Calculated properties

Calculations on the point defect Mg_Pt in sudovikovite (PtSe₂) (5.56% Mg doping) with rVV10 (remark: doubtful: the average over energy may be far from the value at the Fermi level itself, and can even change the other way) yield a density of states within about 0.4 eV of the Fermi level of 0.253 states/eV per atom.

With r2SCAN, we obtain for AgZnCr4S8 (space group F-43m) an elastic constant (C11) of 116 GPa, an elastic constant (C12) of 77.7 GPa and an elastic constant (C44) of 29.4 GPa.

With r2SCAN, we obtain for Sc5FeZn4 (space group P4/mmm) a log moment slope with log volume of 1.37 and a hydrostatic bulk modulus of 80.0 GPa.

With r2SCAN, we obtain for YHfZr₂P₄ (space group P2/m) a reflectance (450 nm) of 36 %, a reflectance (550 nm) of 33 %, a reflectance (633 nm) of 35 % and a reflectance (650 nm) of 36 %.

With r2SCAN+rVV10, we obtain for C₄H₄O₂ (space group P1̄) an elastic constant (C24) of 1.3 GPa, an elastic constant (C25) of 3.6 GPa, an elastic constant (C26) of 5.5 GPa, an elastic constant (C34) of 0.8 GPa, an elastic constant (C35) of -1.6 GPa and an elastic constant (C36) of 2.2 GPa.

Calculations on holes in Cr2ZrO8 (space group P-3m1) with HSE06 + spin-orbit coupling yield a highest power factor over relaxation time (300 K) of 27 ×10¹⁰ W/(m K² s), a highest power factor over relaxation time (600 K) of 35 ×10¹⁰ W/(m K² s) and a highest power factor over relaxation time (900 K) of 37 ×10¹⁰ W/(m K² s).

Calculations on B₂AsP (space group P4̄m2) with LDA yield an energy of mixing from BP and BAs in the F-43m structure of 13.74 meV/atom.

Calculations on CaSc2Au4In (space group R-3m) with r2SCAN yield a volume of 20.2 Å³/atom.

With AMSET without the carriers' screening of phonons (r2SCAN's bands fitted to HSE06's, with spin-orbit coupling), we obtain for CsSnSb (space group P6₃mc) (temperature: 600, bands: hse06, carriers: holes, doping: 19) a Seebeck coefficient with 10¹⁹ holes per cm³ at 600 K by AMSET of 238 μV/K.

Calculations on KBa₂RuNb₂O₉(011̄1) surface (space group P3̄m1) with r2SCAN yield a surface energy of 1.12 J/m2.

With r2SCAN+rVV10, we obtain for Na2LaYTe4 (space group P2/m) a mean electron effective mass of 0.54 m_e.

With r2SCAN, we obtain for NiRuIr4 (space group Pmmm) a nearest neighbours (Ir–Ir) of 2.57 Å, a nearest neighbours (Ni–Ir) of 2.64 Å and a nearest neighbours (Ru–Ir) of 2.69 Å.